At the r2SCAN+rVV10 level, C14H9BrN2 [P21] shows a K/μ of 2.23, a compressional wave velocity of 3.44 km/s, a shear sound velocity of 1.82 km/s, an average speed of sound of 2.04 km/s, a T_Debye of 278 K and a minimum lattice thermal conductivity κ_min of 0.83 W m-1 K-1.
At the r²SCAN level, vanadium oxytrifluoride (VOF3) [I41/a] (temperature: 300) shows a c-axis lattice thermal conductivity at 300 K from the Boltzmann transport equation with r2SCAN of 0.61 W m-1 K-1.
At the r²SCAN level, La6Co2Ga [Immm] shows a ρλ figure of merit along the worst transport axis of 37.2 ×10⁻¹⁶ Ω m².
According to HSE, orthorhombic strontium zirconate [Pnma] (single point on the r2SCAN geometry) has a computed Eg^dir of 5.35 eV.